Computed values

Crystal & Symmetry & Case & Method & Remark & Result \\
\hline
ZnLiH$_3$ & P2$_1$/m, no. 11 & - & r2SCAN+rVV10 & - & energy above hull 41 meV/atom; cohesive energy 2.22 eV/atom; density 2.55 g/cm³ \\
CuNi$_4$Ba$_2$Si$_4$ & C2/m, no. 12 & - & r2SCAN & - & elastic constant (C44) 43.1 GPa; elastic constant (C55) 29.9 GPa; elastic constant (C66) 20.9 GPa; elastic constant (C15) -4.1 GPa; elastic constant (C25) -12.0 GPa; elastic constant (C35) 6.7 GPa \\
Cs4AgI3 & Cmmm & at 4 GPa & LDA & - & calculated band gap 1.57 eV \\
In$_2$AsSe & P4/mmm, no. 123 & - & r2SCAN & - & net magnetic moment 0.00 μB per atom \\
CoTiP & Pnma, no. 62 & - & r2SCAN+SOC & The undoped crystal's own electrons and holes change the coefficient by 10 μV/K or more up to 10²¹ per cm³ at 300 K, up to 10²¹ at 600 K and up to 10²¹ at 900 K, and the second set's often at heavier doping and lower temperature too. Those values, of which some even have their sign reversed, hang on the overlap, and on giving electrons and holes the same relaxation time. r2SCAN can close a real gap. HSE06 gives these bands no gap & undoped Seebeck coefficient (300 K) 4 μV/K; undoped Seebeck coefficient (600 K) -7 μV/K; undoped Seebeck coefficient (900 K) -9 μV/K \\
RuY$_2$O$_6$ & P2$_1$/c, no. 14 & - & r2SCAN & - & elastic constant (C46) 2.8 GPa \\
Rh$_2$Ca$_5$ & C2/c, no. 15 & - & r2SCAN & - & shear modulus 18.4 GPa; Young's modulus 47.2 GPa; Poisson ratio 0.29; density 3.43 g/cm³; hydrostatic bulk modulus 35.9 GPa; universal anisotropy index 0.57 \\
LiMgTa2HO4 & No. 188 & - & HSE06 & - & calculated least direct gap 2.74 eV \\
amorphous As29Ge23S24Se24 & - & - & r2SCAN+rVV10 & a learned potential made the glass & mean Born charge (As) 0.52 e; mean Born charge (Ge) 2.42 e; mean Born charge (S) -1.63 e; mean Born charge (Se) -1.28 e \\
Fe3B & Cmcm & - & r2SCAN & - & interband ε2 (3 eV) 16; interband ε2 (5 eV) 7.4 \\
Mn$_2$Pr$_2$O$_3$Se$_2$ & I4/mmm, no. 139 & - & r2SCAN & - & electron density of states mass 1.1 m_e; effective density of conduction states at 300 K 3e+19 per cm³; distance to the next conduction band of its spin 0.96 eV; hole mass 1.6 m_e; hole density of states mass 4.0 m_e; effective density of valence states at 300 K 2e+20 per cm³ \\
B2 TiPt & - & at 16 GPa & WC & - & density of states within about 0.2 eV of the Fermi level 1.332 states/eV per atom; mean Fermi velocity 4.165 10⁵ m/s \\